Within PBEsol with the coupling to phonons, CdPdBa2 in #38 is found to have a Sommerfeld constant γ of 9.99 mJ/(mol K²).
BV2 in #164 was studied in DFT (PBE), where its lowest ω_opt(Γ) (< 0 if imaginary) equals 232.1 cm-1.